Calculations on O3-NaScO2 in #166 (temperature: 300) with HSE06 yield a highest principal lattice thermal conductivity at 300 K from the Peierls–Boltzmann equation with the HSE06 hybrid functional of 15.09 W m-1 K-1, a HSE06-BTE average κ_lat at 300 K with no isotope scattering of 12.26 W m-1 K-1, a proportion of heat-carrying phonon scattering due to 4-phonon interactions at 300 K (Peierls-Boltzmann equation, HSE06 hybrid functional) of 9.2 %, a phonon MFP at 50% of cumulative κ_L at 300 K from the HSE06 Boltzmann transport equation of 14.5 nm, a HSE06 lattice thermal conductivity in the a direction at 300 K from the phonon BTE of 15.09 W m-1 K-1 and a HSE06 phonon thermal conductivity in the b direction at 300 K from Boltzmann transport theory of 15.09 W m-1 K-1. With PBEsol, we obtain for Y3Si2 in #127 an average volume per atom of 23.0 Å^3/atom. Calculations on scheelite lithium yttrium fluoride with PBE yield an E_f of -3.76 eV atom⁻¹. With PBEsol, we obtain for Cd substituting for Pd in TiPdAu6 in C2/m (1 in 4) a density of states within about 0.4 eV of the Fermi energy of 0.555 states/eV per atom. With r²SCAN, we obtain for PrZnGa in #194 an average volume per atom of 22.4 Å^3/atom. With WC, we obtain for Ni2Al3 in #164 (at the lattice parameters of Rh2Al3) a density of states within about 0.2 eV of the Fermi energy of 0.285 states/eV per atom. Calculations on Hf4AlC2P in #187 with r²SCAN yield an average volume per atom of 15.9 Å^3/atom. Calculations on Sr2NiRh in #38 with r²SCAN yield a magnetic moment of 0.00 Bohr magnetons per atom. Calculations on YFeF6 in #148 with r2SCAN+U yield a shear modulus of 19.8 GPa, a Young's modulus E of 34.4 GPa, a Poisson ratio of -0.13, a crystal density of 3.39 g/cm3, a bulk modulus (K) of 5.1 GPa and a universal anisotropy index A^U of 6.9. With r²SCAN, we obtain for IrVO5 in #15 a shear modulus of 46.5 GPa, a Young's modulus E of 113 GPa, a Poisson ratio of 0.21, a crystal density of 5.85 g/cm3, a bulk modulus (K) of 34.6 GPa and a universal anisotropy index A^U of 6.3. With r2SCAN with HSE06 band edges, we obtain for an O_i center in α-Ga4GeO8 (at the allowed chemical potentials that minimize its formation energy) an E_form (E_F at midgap) of 3.12 eV. With r²SCAN, we obtain for YZr4Zn5 in #123 an interband imaginary permittivity ε″ at 3 eV of 15 and an interband imaginary permittivity ε″ at 5 eV of 6.3. Calculations on NbNi14Sn in P4/mmm with r²SCAN yield a density of states at the Fermi level with spin-orbit coupling of 0.88 per eV per atom. With r²SCAN, we obtain for a (201)-oriented surface of strontium metatantalate (SrTa2O6) in #62 (outermost layer 2 O, subsurface SrO2, from the bulk band edges) a surface IP of 6.48 eV. Calculations on BaCmSi4N7 in #186 with r²SCAN yield a size of the spin moment μ_S per curium atom with spin-orbit interaction included of 6.19 μ_B. With r2SCAN+rVV10 with the gap of HSE06, with independent particles, we obtain for RhSiSe in #61 a film extinction coefficient at 365 nm of 1.68 and a 365 nm refractive index (RI) of the film of 4.25.